First-principles data

When ZnScO [R-3] is calculated with r2SCAN, the total magnetic moment is 0.00 μB per formula unit. We ran r2SCAN on cubic Th2ZnIn [#225] and found that its net moment per formula unit is 0.00 μB. When trigonal Li2Ti4O9 [#158] is calculated with HSE06, the total magnetic moment per formula unit is 0.00 Bohr magnetons. We ran r2SCAN on monoclinic K2Ba4Sr2Cr2ZrTiRu4O24 [#12] and found that its magnetic moment per formula unit is 0.00 μB. We ran r2SCAN+rVV10 on monoclinic GeSe (germanium monoselenide) [#12] and found that its net moment is 0.00 μB/formula unit. We ran r2SCAN on monoclinic RbFeNbSe3 [#11] and found that its total magnetic moment is 0.00 μB per formula unit. When orthorhombic BaLaAlTiO6 [#47] is calculated with r2SCAN, the total magnetic moment is 0.00 μB/formula unit. When orthorhombic Mn3SnN [#63] is calculated with BEEF-vdW (remark: other calculations of this phase find no net moment), the net magnetic moment is 6.38 μB per formula unit. When rhombohedral MgMo2N4 [#166] is calculated with r2SCAN, the total magnetic moment is 0.00 μB/formula unit. We ran r2SCAN on ZrNb3Co8 [P3m1] and found that its magnetic moment per formula unit is 12.10 μB. We ran PBEsol on V2WFe2 [R-3m] (remark: another spin order may be lower) and found that its magnetic moment is 2.74 μB/formula unit. We ran PBEsol on Li5CoNi2Si4 [P-3m1] and found that its magnetic moment per formula unit is 0.00 μB. When monoclinic NbSe2Br2 [#12] is calculated with r2SCAN+rVV10, the total spin moment is 0.00 μB/formula unit. We ran r2SCAN on cubic ErAu5 [#216] (remark: another spin order may be lower) and found that its total magnetic moment per formula unit is 2.62 Bohr magnetons. We ran PBE on tetragonal Y4Fe2CoIn16 [#123] and found that its total magnetic moment per formula unit is 0.00 μB. When hexagonal NbFe6Ge6 [#191] is calculated with r2SCAN, the total magnetic moment per formula unit is 0.00 Bohr magnetons. We ran PBEsol on MnAs [P63/mmc] and found that its net moment per formula unit is 2.46 μB. When MnBeSe2 [P-4m2] is calculated with SCAN (remark: another spin order may be lower), the net moment is 5.0 μB/formula unit. We ran r2SCAN on orthorhombic BaCo2Al5 [#71] and found that its net magnetic moment is 0.00 μB per formula unit. When hexagonal ScTa3O6 [#182] is calculated with HSE06, the net magnetic moment is 0.00 μB per formula unit. We ran r2SCAN+rVV10 on tetragonal CdIn2S4 (cadmium indium sulfide) [#82] and found that its magnetic moment is 0.00 μB/formula unit. We ran PBE on M'-dysprosium tantalate (remark: other calculations of this phase find no net moment) and found that its total spin moment is 5.00 μB/formula unit. We ran r2SCAN on cubic La3PCl3 [#221] and found that its net magnetic moment is 0.00 μB per formula unit. We ran r2SCAN on orthorhombic Hf2WTiO8 [#71] (remark: doubtful; another spin order may be lower) and found that its total magnetic moment is 2.00 μB per formula unit. We ran PBE on LaIr4B4 [P42/nmc] and found that its total magnetic moment per formula unit is 0.00 Bohr magnetons. When CuGaF6 [P321] is calculated with PBE, the net moment is 0.00 μB/formula unit. We ran r2SCAN on monoclinic Fe3Sn6Sb [#12] (remark: the magnetic order is undecided) and found that its total magnetic moment is 0.00 μB per formula unit. When cubic perovskite lanthanum manganite is calculated with r2SCAN, the magnetic moment per formula unit is 4.0 μB. When rhombohedral CoLa2MnO6 [#148] is calculated with r2SCAN, the total spin moment is 6.0 μB/formula unit. When SrMnTi(PO4)3 [Cc] is calculated with r2SCAN+U, the net moment per formula unit is 4.00 μB. When Bi2Te3 [P63mc] is calculated with r2SCAN+D4, the total spin moment per formula unit is 0.00 μB. When tetragonal Mn6AlGaC2 [#123] is calculated with r2SCAN (remark: other calculations of this phase find no net moment), the total magnetic moment per formula unit is 16.27 Bohr magnetons.